DFT results

Within HSE12s, AuCd₆ (R-3) is found to have a density of states N(E) averaged over approximately EF ± 0.2 eV of 0.312 states/eV per atom. Within hybrid DFT (HSE06), CuC₃N₃H₄Cl (P-1) is found to have a calculated smallest valence-to-conduction band separation at the same k-point of 3.84 eV and a calculated SOC-corrected band gap of 3.76 eV. Within DFT (r2SCAN), Ca2RhHfO6 (P21/c) (at 600 K) is found to have a lattice thermal conductivity along the a axis of 2.8 W m-1 K-1, a κL,b of 2.8 W m-1 K-1 and a κ_lat (c axis) of 3.0 W m-1 K-1. Within DFT (r2SCAN), Ru₂VW (P4/mmm) is found to have an optical dielectric constant (real part, 633 nm) of 4.0 and an imaginary relative permittivity (2nk) at 633 nm of 39. alpha-alane (AlH₃) (at 20 GPa) was studied in DFT (r2SCAN), where its electron effective mass m* equals 0.35 m_e. Within DFT (r2SCAN), Ba₈Cu₁₂La₄O₂₇ (C2/m) is found to have a shortest Cu–O distance of 1.80 angstrom, a shortest La–O distance of 2.49 angstrom and a shortest Ba–O distance of 2.74 angstrom. a Cu₂O₁₀P₂U(001) slab (C2/m) (half a plane of Cu termination above O, from the bulk band edges) was studied in DFT (r2SCAN), where its surface electron affinity equals 5.55 eV. Cs₃F₉HgZn₂ (P-3m1) was studied in DFT (r2SCAN), where its shortest Zn–F distance equals 2.05 angstrom, its shortest Hg–F distance equals 2.33 angstrom and its shortest Cs–F distance equals 3.03 angstrom. AlBaIrZn₂ (P4/mmm) was studied in DFT (r2SCAN), where its average volume per atom equals 23.0 Å3/atom. Within DFT (r2SCAN), Ca₂N₄NbTa (P2/m) is found to have a crystallographic density Dx of 7.06 g cm⁻³, an energy above the convex hull of competing phases of 36 meV per atom, an energy of cohesion of 6.12 eV per atom and an electronic DOS g(EF) of 0.35 per eV per atom. ordered Mg₂.₅Zn₀.₅N₂ (Pmmn) was studied in r2SCAN+SOC, where its undoped conductivity σ along lattice vector a divided by scattering time τ at 900 K equals 0.0018 ×10¹⁸ per Ω m s, its intrinsic electrical conductivity in the b direction divided by the relaxation time at 900 K equals 0.0016 ×10¹⁸ per Ω m s and its intrinsic σ/τ along c at 900 K equals 0.0013 ×10¹⁸ per Ω m s. C12H15BrN2O2 (P21/m) was studied in r2SCAN+rVV10, where its incompressibility equals 13 GPa. Within hybrid DFT (HSE06), a v_V center in GaO₄V (C2/m) is found to have a triple donor level (+2/+3) above Ev of 0.82 eV, a triple donor level (+2/+3) below Ec of 2.89 eV, an acceptor level (-1/0) above Ev of 1.76 eV and an acceptor level (-1/0) below Ec of 1.95 eV. half-Heusler MnNiSb (F-43m) was studied in DFT-PBEsol, where its current-weighted average electron MFP ⟨ℓ⟩ at 300 K equals 17 nm and its spin polarisation of the current towards the majority spin equals 100 %. Au₂CaSe₄Sn (I222) was studied in r2SCAN+rVV10, where its monolayer electron affinity equals 3.80 eV, its monolayer thickness between outermost atomic centers equals 3.26 angstrom, its bulk layer spacing d equals 4.44 angstrom and its min. interlayer contact length equals 3.33 angstrom. C₂Hf₂Nb₂SSe (P-6m2) (1 + 1 superlattice) was studied in PET-OMAD-S (machine-learned potential), where its elastic stiffness c44 equals 132.3 GPa, its maximum phonon frequency at Γ (simulation cell) equals 609.6 cm⁻¹, its Hill-averaged Poisson ratio equals 0.254, its longitudinal sound speed in the polycrystalline material equals 5.680 km s⁻¹, its vt (polycrystal) equals 3.260 km s⁻¹ and its Debye temperature from elastic constants equals 443.5 K. Within DFT (r2SCAN), Li₅O₄Ru (C2/m) is found to have an average volume per atom of 10.0 Å3/atom. F₂MgO₆S₂ (P-3) was studied in r2SCAN+rVV10 and r2SCAN, where its Fröhlich coupling constant α for electrons equals 2.22, its Eb (electron polaron) equals 165 meV, its electron polaron effective mass equals 0.92 m_e and its mean longitudinal optical phonon energy equals 72 meV. Within DFT (r2SCAN), MnO₆Rh₂ (P4₂/mnm) is found to have a Curie temperature (Tc) of 225 K, a magnetic transition temperature from mean-field theory (MFT) of 269 K, a paramagnetic Curie–Weiss temperature of 269 K and a magnon bandwidth of 73 meV. Within r2SCAN+rVV10, P-3m1 MgBr2(0001) on F-43m BeSe(110) is found to have a work of separation W_sep of 0.162 J/m^2, a shortest film–substrate distance of 3.59 angstrom and a dipole-induced potential shift at the interface of -0.0342 eV. Within mBEEF, AgAsY (P6₃/mmc) (remark: doubtful: it relaxed to a cell whose proportions differ from the given one's by over 8%) is found to have an average volume per atom of 21.2 Å3/atom. BiCl₆Sc (C2) was studied in r2SCAN+rVV10, where its exfoliation energy equals 10.2 meV/Å², its layer exfoliation energy (ΔE_exf) equals 49 meV per atom, its ionisation energy of the monolayer equals 7.98 eV and its monolayer electron affinity equals 3.86 eV. Within DFT (r2SCAN), CeCuGe (P6₃/mmc) is found to have a lowest zone-centre optic mode frequency (negative when imaginary) of 61.22 cm⁻¹. Within r2SCAN+rVV10 with HSE06 band edges, a Li_Mg center in Mg₂Te₃Zn (Cc) (site 4a at 0 0.08 0, in the growth that favours it most) (remark: further charges may be stable) is found to have a defect formation energy of the 0 charge state for EF at the valence band edge of 0.96 eV and a defect formation energy of the -1 charge state for EF at the valence band edge of 1.49 eV. Se on S's site in Tl4SiS4 (Cc) (site 4a at 0.35 0.35 0.63, in the growth that favours it most) was studied in r2SCAN+rVV10 with HSE06 band edges (remark: further charges may be stable), where its defect formation energy of the +2 charge state for EF at the valence band edge equals -0.03 eV and its defect formation energy of the 0 charge state for EF at the valence band edge equals -0.01 eV. Within DFT (r2SCAN), HfZrCu2Ga2 (P-6m2) is found to have an optical dielectric constant (real part, 633 nm) of 0.81 and an imaginary relative permittivity (2nk) at 633 nm of 19. As₂BaPd₂Y (P-3m1) was studied in DFT (r2SCAN), where its density of electronic states at εF equals 0.23 per eV per atom. GaIrMgRu (F-43m) was studied in hybrid DFT (HSE06) (remark: without LO-TO splitting), where its ω_max(Γ) equals 344 cm⁻¹. As₂BrClPb₄ (P2/m) was studied in SevenNet-l3i5 (machine-learned potential), where its lowest zone-centre optic mode frequency (negative when imaginary) equals 26.18 cm⁻¹. AsAuCsK (Ama2) was studied in hybrid DFT (HSE06), where its average volume per atom equals 34.4 Å3/atom. Within DFT (r2SCAN), ordered Hf₀.₇₅Ti₀.₂₅Pt (Pm) is found to have a free-carrier plasma frequency of 3.02 eV, an RMS Fermi velocity of 3.21 ×10⁵ m/s, a bulk resistivity × electron mean free path of 18.7 ×10⁻¹⁶ Ω m², a ħω_p,min of 2.75 eV, a highest plasma frequency ωp in any direction of 3.45 eV and a resistivity–mean free path product along the best axis of 15.4 ×10⁻¹⁶ Ω m². Cs₃CuK₂Sb₂ (R-3m) was studied in r2SCAN+rVV10, where its ab-plane hole mass equals 2.3 m_e and its hole effective mass along [001] equals 0.99 m_e.